First-principles data

Calculations on α-LaSc3(BO3)4 with DFT (r2SCAN) yield a total (electronic + ionic) dielectric constant of 14.6. With r2SCAN + spin-orbit coupling, we obtain for KAgHgSe2 (C2/m, No. 12) a hole-band spin splitting of 0.00 meV, a valence-band spin-splitting strength α_v of 0.00 eV Å, a spin-orbit-induced spin splitting in the conduction band of 0.00 meV and a conduction band spin splitting parameter α_c of 0.00 eV Å. With DFT (r2SCAN), we obtain for La4Pd12Ge (Im-3m, No. 229) (remark: metallic, and in good metals electrons carry most of the heat) a B/G of 5.08, a v_l of 3.95 km s⁻¹, a transverse sound velocity of 1.56 km s⁻¹, an average elastic wave velocity v_m of 1.77 km s⁻¹, a Θ_D of 198 K and a minimum lattice thermal conductivity of 0.56 W/(m·K). Calculations on PtGeSe (P213, No. 198) with DFT (r2SCAN) yield a theoretical density of 10.34 g/cm3, an E_hull (compound itself excluded from the hull) of 21 meV per atom and a cohesive energy of 4.62 eV per atom. Experiment gives PtGeSe (Pca21) a density of 10.57 g/cm³ (X-ray density). Calculations on a V_O center in Zn3O(SO4)2 (P21/m, No. 11) (Wyckoff position 2e at (0.98, 0.25, 0.51)) with r2SCAN with HSE06 band edges (remark: further charges may be stable) yield a (+2/0) thermodynamic transition level above the valence band edge of 1.80 eV and a (+2/0) thermodynamic transition level below the conduction band edge of 3.81 eV. With HSEsol, we obtain for φ-AgIn2 (I4/mcm, No. 140) (uniaxially strained by +0.5% along [110]) a calculated electronic band gap of 0.00 eV. When unstrained AgIn2 (C16, I4/mcm) is measured, the band gap is 0 eV (a metal, no gap). Calculations on Nb2Se9 (P-1, No. 2) with r2SCAN+rVV10 yield a linear pressure coefficient of E_g of -128 meV/GPa, a calculated change in band gap per unit volumetric strain of 2.30 eV, a calculated hydrostatic deformation potential of the lowest direct gap (dE/d ln V) of 2.26 eV and a B of 18.0 GPa. With DFT (r2SCAN), we obtain for CaLa3GaSi3 (Pmm2, No. 25) a Drude plasma energy ħΩ_p of 2.21 eV, an rms electron group velocity at E_F of 3.25 ×10⁵ m/s, a λ × ρ_0 of 35.5 ×10⁻¹⁶ Ω m², a plasma frequency along the direction where it is lowest of 0.79 eV, a largest intraband plasma frequency of 3.14 eV and an electrical resistivity times electron mean free path (ρ·λ) for transport along the best axis of 19.8 ×10⁻¹⁶ Ω m². Calculations on Br on Se's site in BaB2Se4 (Cc) (site 4a at 0.1 0.22 0.53) with r2SCAN+rVV10 with HSE06 band edges yield a (+1/0) thermodynamic transition level above the valence band edge of 2.17 eV, a (+1/0) thermodynamic transition level below the conduction band edge of 0.76 eV, a (0/-1) thermodynamic transition level above the valence band edge of 2.75 eV and a (0/-1) thermodynamic transition level below the conduction band edge of 0.17 eV. Calculations on L12 Pt3Ag (Pm-3m, No. 221) (+2.4% biaxial strain in (001), no Poisson relaxation) with DFT-PBEsol yield a softest optical mode frequency at q = 0 (negative if unstable) of 105.6 1/cm. Calculations on Bi3ScS6 (R-3, No. 148) with r2SCAN+rVV10 yield a volume of 26.0 Å³ per atom. With r2SCAN+rVV10 with HSE06 band edges, we obtain for a calcium cyanamide (01-12)/titanium dioxide (110) [P42/mnm] heterostructure a valence band offset ΔE_v (positive if lower in the substrate) of 1.77 eV and a conduction band offset ΔE_c (positive if lower in the substrate) of 3.25 eV.